r²SCAN run on tetragonal Al1 Au4 Ga3 Y2 [P-4m2] finished: Fermi-level DOS including spin-orbit effects = 0.43 per eV per atom
r²SCAN run on monoclinic Au3 Cu2 Ga2 [C2/m] finished: Fermi-level DOS including spin-orbit effects = 0.29 per eV per atom
r²SCAN run on tetragonal Mn2 Si2 Yb1 [I4/mmm] finished: Fermi-level DOS including spin-orbit effects = 0.90 per eV per atom
r²SCAN run on ZrTaSb [I4/mmm] finished: Fermi-level DOS including spin-orbit effects = 0.44 per eV per atom
r²SCAN run on monoclinic Au7 Pd5 [C2/m] finished: Fermi-level DOS including spin-orbit effects = 0.37 per eV per atom
r²SCAN run on tetragonal Ca1 In2 Sn1 [P4/mmm] finished: Fermi-level DOS including spin-orbit effects = 0.44 per eV per atom
r²SCAN run on hexagonal In2 Pt1 Y6 [P-62m] finished: Fermi-level DOS including spin-orbit effects = 0.65 per eV per atom
r²SCAN run on orthorhombic Pt1 Sc2 Si2 [Immm] finished: Fermi-level DOS including spin-orbit effects = 0.61 per eV per atom, E_coh (SOC) = 5.53 eV/atom
r²SCAN run on RbAu4In2 [I4/mcm] finished: Fermi-level DOS including spin-orbit effects = 0.27 per eV per atom
r²SCAN run on orthorhombic Al1 Fe1 Pt2 [Pmmm] finished: Fermi-level DOS including spin-orbit effects = 0.49 per eV per atom, E_coh (SOC) = 5.28 eV/atom
r²SCAN run on monoclinic Ir1 Rh6 Zn1 [C2/m] finished: Fermi-level DOS including spin-orbit effects = 1.01 per eV per atom, E_coh (SOC) = 5.03 eV/atom
r²SCAN run on hexagonal P1 Ta1 V1 [P-62m] finished: Fermi-level DOS including spin-orbit effects = 0.43 per eV per atom, E_coh (SOC) = 6.07 eV/atom